| Compound | Symmetry | Functional | Remark | Total magnetic moment [μB/formula unit] |
|---|---|---|---|---|
| Mn2Ni4CdGa | R-3m | vdW-DF-cx | another spin order may be lower | 8.29 |
| half-Heusler YPdSb | F-43m | r2SCAN | - | 0.00 |
| FeRh2Se4 | P-1 | PBEsol | - | 0.00 |
| L12 Ni3Pd | Pm-3m | PBEsol | - | 2.43 |
| Mn2GeSe4 | I-42m | LDA | - | 0.00 |
| Ti2AuH2 | I4/mmm | rev-vdW-DF2 | - | 0.00 |
| CoPdNi2 | P-6m2 | r2SCAN | another spin order may be lower | 3.58 |
| InS | C2/m | rev-vdW-DF2 | - | 0.00 |